Computed values

Within HSE06 + spin-orbit coupling, valence-band holes in Na6(SO4)2ClF (space group #225) (remark: The holes are so heavy that they may hop rather than move in bands, which the calculation assumes) is found to have a S at carrier concentration 1e+18 cm⁻³ and T = 300 K of 912 μV K⁻¹, a S at carrier concentration 1e+19 cm⁻³ and T = 300 K of 713 μV K⁻¹, a S at carrier concentration 1e+20 cm⁻³ and T = 300 K of 515 μV K⁻¹ and a S at carrier concentration 1e+21 cm⁻³ and T = 300 K of 318 μV K⁻¹.

Within HSE06 + spin-orbit coupling, holes in BiAsSe3 (space group P21/m) is found to have a S at carrier concentration 1e+18 cm⁻³ and T = 300 K of 414 μV K⁻¹, a S at carrier concentration 1e+19 cm⁻³ and T = 300 K of 224 μV K⁻¹ and a S at carrier concentration 1e+20 cm⁻³ and T = 300 K of 76 μV K⁻¹.